Computed values

TeSe (space group No. 1) by r²SCAN and r²SCAN+rVV10 (remark: signs depend on the cell's orientation) → Pockels coefficient r32 1.14 pm/V, Pockels coefficient r41 -1.11 pm/V, Pockels coefficient r33 -0.14 pm/V, Pockels coefficient r52 0.10 pm/V, Pockels coefficient r51 -0.06 pm/V, Pockels coefficient r42 0.06 pm/V